Calculated properties

crystal	symmetry	theory	result
Mg4AgAu	C2/m	r2SCAN	mean Bader basin volume V_Bader of Mg 7.7 Å^3; mean Bader basin volume V_Bader of Ag 40.3 Å^3; mean Bader basin volume V_Bader of Au 42.6 Å^3
HfPdAgCd	F-43m	PET-OMat-S (machine-learned potential)	incompressibility 116 GPa
Rb4SiO4	I-4	r2SCANh	V/N 20.7 Å³/atom
Ba2MnSnTe5	Cmc2_1	r2SCAN+rVV10	Mn-site μ_spin magnitude (incl. SOC) 4.40 μ_B